Compound; Method; Result
platinum monogermanide (101) on zinc diarsenide (100); r²SCAN+rVV10; "shortest distance across the interface 2.44 Å; potential step due to the interface dipole 0.711 eV"
cobalt monosilicide (100) on gallium arsenide (110); r²SCAN+rVV10; "shortest distance across the interface 2.28 Å; potential step due to the interface dipole -0.07 eV"
I4/mmm Pa(101) on C2/m As2Te3(100); r²SCAN+rVV10; "shortest distance across the interface 2.79 Å; potential step due to the interface dipole -0.77 eV"
NbPd3(001) on V2MoO8(100); r²SCAN+rVV10; "shortest distance across the interface 1.80 Å; potential step due to the interface dipole -1.63 eV"
body-centered cubic tungsten(110) on rhombohedral molybdenum disulfide (0001); r²SCAN+rVV10; "shortest distance across the interface 2.38 Å; potential step due to the interface dipole -0.11 eV"
cadmium(0001) on yttrium platinum antimonide (110); r²SCAN+rVV10; "shortest distance across the interface 2.78 Å; potential step due to the interface dipole 0.31 eV"
tantalum diboride (10-12) on barium telluride (100); r²SCAN+rVV10; "shortest distance across the interface 2.82 Å; potential step due to the interface dipole 1.30 eV"
aluminum(100) on cobalt(II) oxide (100); r²SCAN+rVV10; "shortest distance across the interface 1.82 Å; potential step due to the interface dipole 0.55 eV"
Fm-3m HoAs(100) on Cm B4C(010); r²SCAN+rVV10; shortest distance across the interface 2.03 Å
copper(100) on potassium nickel trifluoride (100); r²SCAN+rVV10; "shortest distance across the interface 2.29 Å; potential step due to the interface dipole 0.162 eV"
P3121 IrGe4(10-10) on Pc Ag2ZnSiS4(010); r²SCAN+rVV10; "shortest distance across the interface 2.45 Å; potential step due to the interface dipole -0.10 eV"
silica(100) [P41212] on bismuth silicon oxide (110); r²SCAN+rVV10; "shortest distance across the interface 1.61 Å; potential step due to the interface dipole 2.54 eV"